Calculated properties

Q: What does r2SCAN give for Ru2ZnGa2 [P4/mbm, no. 127]?
A: The NN Ru–Ga separation is 2.50 Å and the NN Ru–Zn separation is 2.54 Å.

Task: estimate the r2SCAN result for Zn4V2O9 [P-3c1, no. 165].
Answer: NN V–O separation 1.76 Å and NN Zn–O separation 1.94 Å

Task: estimate the r2SCAN result for cubic lead scandium tantalate.
Answer: NN Ta–O separation 1.98 Å, NN Sc–O separation 2.08 Å and NN Pb–O separation 2.88 Å

Task: estimate the r2SCAN result for La3Pt2Si3 [Cmcm, no. 63].
Answer: nearest-neighbour Si–Si distance 2.37 Å, NN Pt–Si separation 2.48 Å, NN La–Pt separation 3.08 Å and NN La–Si separation 3.12 Å

Q: What does r2SCAN+rVV10 give for K6CdTe4 [P63mc, no. 186]?
A: The NN Cd–Te separation is 2.86 Å and the NN K–Te separation is 3.40 Å.

Task: estimate the r2SCAN+rVV10 result for C16H8BrClF3NO [P-1].
Answer: NN C–H separation 1.08 Å, NN C–N separation 1.31 Å, NN C–F separation 1.34 Å, NN C–O separation 1.35 Å, nearest-neighbour C–C distance 1.37 Å and NN C–Cl separation 1.74 Å

Q: What does r2SCAN give for MoMnFe [Imma, no. 74]?
A: The nearest-neighbour Fe–Fe distance is 2.36 Å, the nearest-neighbour Mn–Mn distance is 2.37 Å and the NN Mo–Mn separation is 2.78 Å.

Q: What does r2SCAN give for Ag3PbF7 [Cm, no. 8]?
A: The NN Pb–F separation is 2.12 Å and the NN Ag–F separation is 2.29 Å.